We ran AMSET without the carriers' screening of phonons (r2SCAN's bands fitted to HSE06's, with spin-orbit coupling) on orthorhombic ScBiS3 (space group Pnma) (temperature: 600, bands: hse06, carriers: holes, doping: 19) and found that its μ_p at 600 K from AMSET is 4 cm² V⁻¹ s⁻¹, its hole mobility μ_h at 600 K along the second-highest-mobility axis (AMSET) is 5 cm² V⁻¹ s⁻¹, its fraction of hole scattering due to polar phonons in the pure crystal at 600 K is 98 %, its inverse hole lifetime due to polar phonons in the impurity-free crystal at 600 K is 320.1 per ps, its hole mobility at p = 10¹⁹ cm⁻³ and 600 K (AMSET) is 4 cm² V⁻¹ s⁻¹ and its p-type conductivity at p = 10¹⁹ cm⁻³ and 600 K (AMSET) is 7 S/cm.
We ran r2SCAN on orthorhombic Al2Ba3 (space group Cmmm) and found that its rigidity modulus is 10.4 GPa, its elastic modulus is 26.1 GPa, its negative ratio of transverse to axial strain is 0.26, its volumetric mass density is 3.55 g/cm^3, its K is 17.7 GPa and its Ranganathan–Ostoja-Starzewski anisotropy index is 1.4.
We ran r2SCAN shifted to the HSE06 gap on monoclinic NpRh2K2S6 (space group C2/m) and found that its static index of refraction (electronic only) is 2.66, its high-frequency dielectric constant is 7.10, its refractive index at 589 nm is 3.04, its double refraction at long wavelengths is 0.427, its birefringence at a wavelength of 589 nm is 0.729 and its direct-transition absorption onset at α = 1 × 10⁴ cm⁻¹ is 2.28 eV.
We ran PBEsol on LaYAl2O6 (space group Imm2) (remark: doubtful) and found that its direction-averaged hole mass m_h (harmonic mean) is 1.025 m_e.